{"compound": "Ti6Cr7", "space_group": "R-3m", "method": "MACE-MPA-0 (machine-learned potential)", "volume of the conventional unit cell (hexagonal axes) [Å³]": 550.6, "number of atoms in the cell": 39}
{"compound": "C2GeSi7", "space_group": "Imm2", "method": "PET-OMAD-S (machine-learned potential)", "volume of the conventional unit cell [Å³]": 319.5, "number of formula units Z": 2}
{"compound": "Cu2GaBS4", "space_group": "I-4", "method": "PET-OMAD-S+D3(BJ) (machine-learned potential)", "volume of the conventional unit cell (Z = 2) [Å³]": 247.8}
{"compound": "Rb2In2PbSn", "space_group": "P4mm", "method": "MACE-MPA-0 (machine-learned potential)", "volume of the conventional unit cell [Å³]": 229.0, "number of formula units Z": 1}
{"compound": "ScP", "space_group": "P63/mmc", "method": "r²SCAN", "volume of the conventional unit cell [Å³]": 153.1, "number of formula units Z": 4}
{"compound": "ZnB2CSi", "space_group": "Pmn21", "method": "GGA-PBEsol", "volume of the conventional unit cell [Å³]": 123.7, "number of formula units Z": 2, "volume per atom [Å³]": 12.37}
{"compound": "LaAu2Cd", "space_group": "Fm-3m", "method": "r²SCAN", "volume of the conventional unit cell [Å³]": 370.7, "number of formula units Z": 4, "volume per atom [Å³]": 23.17}
{"compound": "SrPtIn4", "space_group": "Cmcm", "method": "r²SCAN+rVV10", "volume of the conventional unit cell (Z = 4) [Å³]": 580.1, "volume per atom [Å³]": 24.17}